Calculated properties

We ran r²SCAN on SnMgF₄ (C2/c) and found that its C44 is 37.1 GPa, its C55 is 39.3 GPa, its C66 is 21.6 GPa, its C15 is 2.3 GPa, its C25 is 5.1 GPa and its C35 is 4.5 GPa.
When B2 PtSc (Pm-3m) is calculated with r²SCAN, the C11 is 193 GPa, the C12 is 130 GPa and the C44 is 53.1 GPa.
When La8CoRh2 (C2/m) is calculated with r²SCAN, the C44 is 13.2 GPa, the C55 is 15.4 GPa, the C66 is 10.6 GPa, the C15 is -6.8 GPa, the C25 is -4.8 GPa and the C35 is 0.4 GPa.
We ran r²SCAN on ZnIr₂La₂ (Immm) and found that its C44 is 12.6 GPa, its C55 is 19.1 GPa and its C66 is 21.7 GPa.
We ran r²SCAN on Au₂La₈C (C2/m) and found that its C44 is 22.2 GPa, its C55 is 12.4 GPa, its C66 is 14.7 GPa, its C15 is -6.9 GPa, its C25 is -7.2 GPa and its C35 is -2.2 GPa.
We ran r²SCAN on AlGa₃Ir₄Ca₂ (P-4m2) and found that its C11 is 178 GPa, its C12 is 86.7 GPa, its C13 is 121 GPa, its C33 is 187 GPa, its C44 is 34.9 GPa and its C66 is 43.4 GPa.
We ran r²SCAN on Mg₅La₄Ge₆ (Cmc2₁) and found that its C44 is 41.9 GPa, its C55 is 47.0 GPa and its C66 is 53.3 GPa.
We ran r²SCAN on In₂Pd₃Ba (P6/mmm) and found that its C11 is 124 GPa, its C12 is 49.0 GPa, its C13 is 69.1 GPa, its C33 is 185 GPa and its C44 is 39.4 GPa.
When Sc3Au2Ga4 (C2/m) is calculated with r²SCAN, the C11 is 167 GPa, the C12 is 83.2 GPa, the C13 is 57.0 GPa, the C22 is 202 GPa, the C23 is 68.0 GPa and the C33 is 167 GPa.
We ran r²SCAN on InCu₃ (P6₃/mmc) and found that its C11 is 156 GPa, its C12 is 109 GPa, its C13 is 93.2 GPa, its C33 is 223 GPa and its C44 is 48.1 GPa.
We ran r²SCAN+U on MnNiDy₂O₆ (P2₁/c) and found that its C44 is 119 GPa, its C55 is 88.7 GPa, its C66 is 101 GPa, its C15 is -0.4 GPa, its C25 is -7.0 GPa and its C35 is 12.4 GPa.
When Fe₂ZrHf (P4/mmm) is calculated with r²SCAN, the C11 is 274 GPa, the C12 is 76.6 GPa, the C13 is 66.6 GPa, the C33 is 287 GPa, the C44 is 51.4 GPa and the C66 is 58.6 GPa.
When CaBe2Ge2-type Ir₂LaSi₂ is calculated with r²SCAN, the C11 is 258 GPa, the C12 is 148 GPa, the C13 is 127 GPa, the C33 is 266 GPa, the C44 is 84.0 GPa and the C66 is 60.4 GPa.
When SnIrZr (F-43m) is calculated with r²SCAN, the C11 is 223 GPa, the C12 is 116 GPa and the C44 is 38.7 GPa.
When Ti₄Ca₄GeSi₃O₂₀ (P1) is calculated with r²SCAN, the C24 is 1.7 GPa, the C25 is 0.6 GPa, the C26 is -4.8 GPa, the C34 is 0.3 GPa, the C35 is 0.3 GPa and the C36 is 10.6 GPa.
We ran r²SCAN on Sr₂SiS₈O₂₈ (P2₁/c) and found that its C11 is 42.6 GPa, its C12 is 14.1 GPa, its C13 is 11.5 GPa, its C22 is 45.5 GPa, its C23 is 17.0 GPa and its C33 is 44.5 GPa.